DFT results

With DFT (LDA), we obtain for BaMgBiH (space group P3m1) an electron effective mass of 0.26 m_e.

With PET-OMat-S (machine-learned potential), we obtain for LiMnPO (space group Pmma) a V/N of 14 Å3/atom.

Calculations on Fe₆Al₅ (space group C2/m) with DFT-r2SCAN yield a C46 of 2.7 GPa.

With DFT-r2SCAN, we obtain for Ta3Ru2Rh (space group P4/mmm) an average interband dielectric loss factor ε″ over the 800–2500 nm band of 48.